Simulation summary

C16H17N3O3 (P-1) by r2SCAN+rVV10 → conventional cell volume 725.4 Å³, number of formula units Z 2
Ir3Mn (Pm-3m) by MACE-MPA-0 (machine-learned potential) → conventional cell volume 56.44 Å³, number of atoms in the cell 4
Zn3Cd3Te2S2Se2 (Cm) by Stillinger-Weber (force field) → conventional cell volume (Z = 2) 624.6 Å³
Pb4MgSSe4 (I4mm) by PET-MAD-S 1.6 (machine-learned potential) → conventional cell volume (Z = 2) 552.6 Å³, volume per atom 27.63 Å³
CuAu (P213) by DFT (LDA) → conventional cell volume (Z = 4) 112.8 Å³
Ti3HfSi4 (Pmmm) by DFT-r2SCAN → conventional cell volume 121.3 Å³, number of formula units Z 1
Cd3Y3PtCu2 (P-62m) by MS-B86bl → conventional cell volume (9 atoms) 192.3 Å³
ordered Ba0.5Sr0.5La2O4 (Pmc21) by DFT-r2SCAN → conventional cell volume 485.2 Å³, number of atoms in the cell 28, volume per atom 17.33 Å³
MgNa4Si2Se6 (C2) by PET-OMat-S (machine-learned potential) → conventional cell volume 633.8 Å³, number of formula units Z 2
FeCo4Ge3 (P4/mmm) by HSE12s (remark: doubtful) → conventional cell volume (8 atoms) 115.1 Å³
BiSbV2O8 (P422) by DFT-r2SCAN → conventional cell volume (Z = 1) 146.8 Å³
CuZnLa2 (Amm2) by DFT (LDA) → conventional cell volume 186.4 Å³, number of formula units Z 2